{"formula": "AcMn2O8Sr3", "sg": "Amm2, No. 38", "case": "at a temperature of 600 K", "xc": "r2SCAN+U", "remark": "metallic, and in good metals electrons carry most of the heat; the lattice part leaves out scattering by electrons, so may be too high", "lattice thermal conductivity along the a axis [W m-1 K-1]": 2.6, "lattice thermal conductivity κl in the b direction [W m-1 K-1]": 2.6, "lattice part of the thermal conductivity along c [W m-1 K-1]": 2.1}
{"formula": "RhSbS", "sg": "Pca21", "case": "at 300 K", "xc": "r²SCAN", "κL [W m-1 K-1]": 19, "monoisotopic lattice thermal conductivity [W m-1 K-1]": 19, "phonon thermal conductivity κph in grains of size 100 nm [W m-1 K-1]": 8.6, "lattice contribution to the thermal diffusivity [mm²/s]": 9.4, "constant-volume volumetric heat capacity ρc_v [MJ/(m³ K)]": 2.02, "heat-capacity-weighted mean anharmonic linewidth relative to frequency (%)": 0.31}
{"formula": "sulphotsumoite (Bi3STe2)", "case": "at a temperature of 300 K", "xc": "r2SCAN+rVV10", "lattice thermal conductivity along the a axis [W m-1 K-1]": 1.4, "lattice thermal conductivity κl in the b direction [W m-1 K-1]": 1.4}
{"formula": "AsInS4", "sg": "I-4, No. 82", "case": "at a temperature of 600 K", "xc": "r2SCAN+rVV10", "lattice thermal conductivity along the a axis [W m-1 K-1]": 1.1, "lattice thermal conductivity κl in the b direction [W m-1 K-1]": 1.1, "lattice part of the thermal conductivity along c [W m-1 K-1]": 1.5}
{"formula": "GeO6SnTi", "sg": "P-31c, No. 163", "case": "at a temperature of 300 K", "xc": "r²SCAN", "κL [W m-1 K-1]": 16, "monoisotopic lattice thermal conductivity [W m-1 K-1]": 16, "phonon thermal conductivity κph in grains of size 100 nm [W m-1 K-1]": 8.3, "lattice contribution to the thermal diffusivity [mm²/s]": 5.5, "constant-volume volumetric heat capacity ρc_v [MJ/(m³ K)]": 2.85, "heat-capacity-weighted mean anharmonic linewidth relative to frequency (%)": 1.5}
{"formula": "Sr2BN2I", "sg": "P21/m", "case": "at 600 K", "xc": "r²SCAN", "κL [W m-1 K-1]": 0.90, "monoisotopic lattice thermal conductivity [W m-1 K-1]": 0.90, "phonon thermal conductivity κph in grains of size 100 nm [W m-1 K-1]": 0.81, "lattice contribution to the thermal diffusivity [mm²/s]": 0.58, "constant-volume volumetric heat capacity ρc_v [MJ/(m³ K)]": 1.55}
{"formula": "tetradymite-type Sb2Te2Se", "sg": "R-3m", "case": "at 300 K", "xc": "r2SCAN+rVV10", "lattice thermal conductivity along the a axis [W m-1 K-1]": 2.5, "lattice thermal conductivity κl in the b direction [W m-1 K-1]": 2.5, "lattice part of the thermal conductivity along c [W m-1 K-1]": 0.66}
{"formula": "Co3O6Y", "sg": "C2/m, No. 12", "case": "at a temperature of 600 K", "xc": "r2SCAN+U", "κL [W m-1 K-1]": 15, "monoisotopic lattice thermal conductivity [W m-1 K-1]": 15, "phonon thermal conductivity κph in grains of size 100 nm [W m-1 K-1]": 11, "lattice contribution to the thermal diffusivity [mm²/s]": 4.2, "constant-volume volumetric heat capacity ρc_v [MJ/(m³ K)]": 3.47, "heat-capacity-weighted mean anharmonic linewidth relative to frequency (%)": 1.2}
{"formula": "O7P2V", "sg": "P2_1, No. 4", "case": "at a temperature of 600 K", "xc": "r2SCAN+U", "κL [W m-1 K-1]": 1.9, "monoisotopic lattice thermal conductivity [W m-1 K-1]": 1.9, "phonon thermal conductivity κph in grains of size 100 nm [W m-1 K-1]": 1.8, "lattice contribution to the thermal diffusivity [mm²/s]": 0.69, "constant-volume volumetric heat capacity ρc_v [MJ/(m³ K)]": 2.80, "heat-capacity-weighted mean anharmonic linewidth relative to frequency (%)": 4.0}
{"formula": "MgHgTe2", "sg": "I-42d", "case": "at 300 K", "xc": "r2SCAN+rVV10", "lattice thermal conductivity along the a axis [W m-1 K-1]": 0.67, "lattice thermal conductivity κl in the b direction [W m-1 K-1]": 0.67, "lattice part of the thermal conductivity along c [W m-1 K-1]": 0.71}
{"formula": "MnS6ScY2", "sg": "P2_1/c, No. 14", "case": "at a temperature of 300 K", "xc": "r²SCAN", "lattice thermal conductivity along the a axis [W m-1 K-1]": 1.9, "lattice thermal conductivity κl in the b direction [W m-1 K-1]": 2.0, "lattice part of the thermal conductivity along c [W m-1 K-1]": 2.0}
{"formula": "Pr2O2Te", "sg": "I4/mmm", "case": "at 600 K", "xc": "r²SCAN", "κL [W m-1 K-1]": 3.4, "monoisotopic lattice thermal conductivity [W m-1 K-1]": 3.4, "phonon thermal conductivity κph in grains of size 100 nm [W m-1 K-1]": 2.9, "lattice contribution to the thermal diffusivity [mm²/s]": 1.9, "constant-volume volumetric heat capacity ρc_v [MJ/(m³ K)]": 1.82, "heat-capacity-weighted mean anharmonic linewidth relative to frequency (%)": 3.0}
{"formula": "ordered ZnTe0.5Se0.5", "sg": "R3m, No. 160", "case": "at a temperature of 600 K", "xc": "r2SCAN+rVV10", "κL [W m-1 K-1]": 5.2, "monoisotopic lattice thermal conductivity [W m-1 K-1]": 5.3, "phonon thermal conductivity κph in grains of size 100 nm [W m-1 K-1]": 3.3, "lattice contribution to the thermal diffusivity [mm²/s]": 3.2, "constant-volume volumetric heat capacity ρc_v [MJ/(m³ K)]": 1.62, "heat-capacity-weighted mean anharmonic linewidth relative to frequency (%)": 3.0}
{"formula": "CaNiO7P2", "sg": "P-1, No. 2", "case": "at a temperature of 600 K", "xc": "r2SCAN+U", "lattice thermal conductivity along the a axis [W m-1 K-1]": 1.9, "lattice thermal conductivity κl in the b direction [W m-1 K-1]": 2.4, "lattice part of the thermal conductivity along c [W m-1 K-1]": 2.0}
{"formula": "Cd2UO5", "sg": "C2/c", "case": "at 300 K", "xc": "r²SCAN", "lattice thermal conductivity along the a axis [W m-1 K-1]": 1.7, "lattice thermal conductivity κl in the b direction [W m-1 K-1]": 1.4, "lattice part of the thermal conductivity along c [W m-1 K-1]": 1.2}
{"formula": "Sr4Ta2O9", "sg": "P-3c1", "case": "at 300 K", "xc": "r²SCAN", "κL [W m-1 K-1]": 1.8, "monoisotopic lattice thermal conductivity [W m-1 K-1]": 1.8, "phonon thermal conductivity κph in grains of size 100 nm [W m-1 K-1]": 1.6, "lattice contribution to the thermal diffusivity [mm²/s]": 0.84, "constant-volume volumetric heat capacity ρc_v [MJ/(m³ K)]": 2.19, "heat-capacity-weighted mean anharmonic linewidth relative to frequency (%)": 3.8}
{"formula": "LaSeCl", "sg": "Pnma", "case": "at 600 K", "xc": "r2SCAN+rVV10", "lattice thermal conductivity along the a axis [W m-1 K-1]": 1.4, "lattice thermal conductivity κl in the b direction [W m-1 K-1]": 1.3, "lattice part of the thermal conductivity along c [W m-1 K-1]": 1.2}
{"formula": "GaO4Ru", "sg": "P2_1/c, No. 14", "case": "at a temperature of 300 K", "xc": "r²SCAN", "κL [W m-1 K-1]": 17, "monoisotopic lattice thermal conductivity [W m-1 K-1]": 17, "phonon thermal conductivity κph in grains of size 100 nm [W m-1 K-1]": 10, "lattice contribution to the thermal diffusivity [mm²/s]": 5.8, "constant-volume volumetric heat capacity ρc_v [MJ/(m³ K)]": 2.95, "heat-capacity-weighted mean anharmonic linewidth relative to frequency (%)": 1.6}
{"formula": "CaP2S6", "sg": "C2/c, No. 15", "case": "at a temperature of 600 K", "xc": "r²SCAN", "lattice thermal conductivity along the a axis [W m-1 K-1]": 0.58, "lattice thermal conductivity κl in the b direction [W m-1 K-1]": 0.58, "lattice part of the thermal conductivity along c [W m-1 K-1]": 1.0}
{"formula": "LaScTe3", "sg": "Pnma, No. 62", "case": "at a temperature of 600 K", "xc": "r2SCAN+rVV10", "lattice thermal conductivity along the a axis [W m-1 K-1]": 0.83, "lattice thermal conductivity κl in the b direction [W m-1 K-1]": 0.63, "lattice part of the thermal conductivity along c [W m-1 K-1]": 0.54}
{"formula": "AlBr4K", "sg": "Pnna, No. 52", "case": "at a temperature of 300 K", "xc": "r2SCAN+rVV10", "lattice thermal conductivity along the a axis [W m-1 K-1]": 0.40, "lattice thermal conductivity κl in the b direction [W m-1 K-1]": 0.41, "lattice part of the thermal conductivity along c [W m-1 K-1]": 0.28}
{"formula": "Cl6MgRa2", "sg": "P2_1/c, No. 14", "case": "at a temperature of 300 K", "xc": "r2SCAN+rVV10", "κL [W m-1 K-1]": 0.51, "monoisotopic lattice thermal conductivity [W m-1 K-1]": 0.51, "phonon thermal conductivity κph in grains of size 100 nm [W m-1 K-1]": 0.47, "lattice contribution to the thermal diffusivity [mm²/s]": 0.34, "constant-volume volumetric heat capacity ρc_v [MJ/(m³ K)]": 1.47, "heat-capacity-weighted mean anharmonic linewidth relative to frequency (%)": 7.2}
{"formula": "CaGa2S4", "sg": "Fddd", "case": "at 300 K", "xc": "r²SCAN", "lattice thermal conductivity along the a axis [W m-1 K-1]": 2.9, "lattice thermal conductivity κl in the b direction [W m-1 K-1]": 2.1, "lattice part of the thermal conductivity along c [W m-1 K-1]": 1.5}
{"formula": "MnRuSe2", "sg": "P-4m2, No. 115", "case": "at a temperature of 300 K", "xc": "r2SCAN+rVV10", "remark": "metallic, and in good metals electrons carry most of the heat; the lattice part leaves out scattering by electrons, so may be too high", "lattice thermal conductivity along the a axis [W m-1 K-1]": 13, "lattice thermal conductivity κl in the b direction [W m-1 K-1]": 13, "lattice part of the thermal conductivity along c [W m-1 K-1]": 2.1}
{"formula": "LaMnO4", "sg": "I4_1/amd, No. 141", "case": "at a temperature of 600 K", "xc": "r2SCAN+U", "lattice thermal conductivity along the a axis [W m-1 K-1]": 3.5, "lattice thermal conductivity κl in the b direction [W m-1 K-1]": 3.5, "lattice part of the thermal conductivity along c [W m-1 K-1]": 5.0}
{"formula": "InS6Y3", "sg": "Pnnm, No. 58", "case": "at a temperature of 300 K", "xc": "r²SCAN", "κL [W m-1 K-1]": 1.6, "monoisotopic lattice thermal conductivity [W m-1 K-1]": 1.6, "phonon thermal conductivity κph in grains of size 100 nm [W m-1 K-1]": 1.4, "lattice contribution to the thermal diffusivity [mm²/s]": 0.90, "constant-volume volumetric heat capacity ρc_v [MJ/(m³ K)]": 1.78, "heat-capacity-weighted mean anharmonic linewidth relative to frequency (%)": 2.7}
{"formula": "As4Ga2SiZn", "sg": "I-42m, No. 121", "case": "at a temperature of 600 K", "xc": "r²SCAN", "lattice thermal conductivity along the a axis [W m-1 K-1]": 11, "lattice thermal conductivity κl in the b direction [W m-1 K-1]": 11, "lattice part of the thermal conductivity along c [W m-1 K-1]": 11}
{"formula": "monoclinic FeNbO4", "sg": "P2/c", "case": "at 600 K", "xc": "r2SCAN+U", "lattice thermal conductivity along the a axis [W m-1 K-1]": 4.5, "lattice thermal conductivity κl in the b direction [W m-1 K-1]": 3.0, "lattice part of the thermal conductivity along c [W m-1 K-1]": 5.0}
{"formula": "BaAgScS3", "sg": "P21/m", "case": "at 300 K", "xc": "r²SCAN", "lattice thermal conductivity along the a axis [W m-1 K-1]": 1.0, "lattice thermal conductivity κl in the b direction [W m-1 K-1]": 1.8, "lattice part of the thermal conductivity along c [W m-1 K-1]": 1.2}
{"formula": "Cl8Na2Ti3", "sg": "C2/m, No. 12", "case": "at a temperature of 300 K", "xc": "r2SCAN+U", "κL [W m-1 K-1]": 1.7, "monoisotopic lattice thermal conductivity [W m-1 K-1]": 1.7, "phonon thermal conductivity κph in grains of size 100 nm [W m-1 K-1]": 1.4, "lattice contribution to the thermal diffusivity [mm²/s]": 1.1, "constant-volume volumetric heat capacity ρc_v [MJ/(m³ K)]": 1.59, "heat-capacity-weighted mean anharmonic linewidth relative to frequency (%)": 3.2}
{"formula": "YBiSe3", "sg": "P21/m", "case": "at 600 K", "xc": "r2SCAN+rVV10", "κL [W m-1 K-1]": 0.90, "monoisotopic lattice thermal conductivity [W m-1 K-1]": 0.90, "phonon thermal conductivity κph in grains of size 100 nm [W m-1 K-1]": 0.72, "lattice contribution to the thermal diffusivity [mm²/s]": 0.66, "constant-volume volumetric heat capacity ρc_v [MJ/(m³ K)]": 1.37, "heat-capacity-weighted mean anharmonic linewidth relative to frequency (%)": 5.2}
{"formula": "CaO7Ti2Zn2", "sg": "Imm2, No. 44", "case": "at a temperature of 300 K", "xc": "r²SCAN", "lattice thermal conductivity along the a axis [W m-1 K-1]": 6.7, "lattice thermal conductivity κl in the b direction [W m-1 K-1]": 4.4, "lattice part of the thermal conductivity along c [W m-1 K-1]": 5.6}